DFT results

Formula & Space group & System & Theory & α²F-weighted log-average phonon energy from r2SCAN, including any correction for SOC [meV] & r2SCAN London penetration depth λ$_L$ in the clean limit, including any SOC correction [nm] & ξ$_{clean}$ (r²SCAN, incl. spin-orbit coupling correction, if any) [nm] & Spread of the SC gap Δ(k) over the FS (r2SCAN, incl. any SOC correction) [%] & λ⟨ω²⟩ (r2SCAN, with any SOC correction) [meV²] & Pair-breaking current density in the absence of defects [MA/cm²] \\
\hline
TiNbB & Cmcm & spin-orbit: if heavy & r²SCAN & 19.2 & 49 & 31 & 43 & 570 & 131.9 \\